{"formula": "Pd4AgAu", "sg": "P2/c", "xc": "r²SCAN", "net spin moment (with spin-orbit coupling) [μB per formula unit]": 0.00}
{"formula": "La4Ge2Sb", "sg": "I-42d", "xc": "r²SCAN", "net spin moment (with spin-orbit coupling) [μB per formula unit]": 0.45}
{"formula": "Pu7SeBr12", "sg": "R-3", "xc": "r2SCAN+U", "net spin moment (with spin-orbit coupling) [μB per formula unit]": 41.04}
{"formula": "K6SnF12", "sg": "R-3", "xc": "r²SCAN", "net spin moment (with spin-orbit coupling) [μB per formula unit]": 2.00}
{"formula": "Tl2Pu3TeO12", "sg": "P-1", "xc": "r2SCAN+U", "net spin moment (with spin-orbit coupling) [μB per formula unit]": 7.61}
{"formula": "ZnPaMo2O8", "sg": "I-4", "xc": "r2SCAN+U", "net spin moment (with spin-orbit coupling) [μB per formula unit]": 2.99}